DFT results

r2SCAN meta-GGA predicts that Pt7Ge2B2 in Cmmm has a width of the photon-energy range with hyperbolic dispersion of 0.00 eV and an average imaginary part of the interband relative permittivity (800–2500 nm) of 37.
r2SCAN meta-GGA predicts that TiP-type HfP in P63/mmc has a width of the photon-energy range with hyperbolic dispersion of 0.00 eV and an average imaginary part of the interband relative permittivity (800–2500 nm) of 34.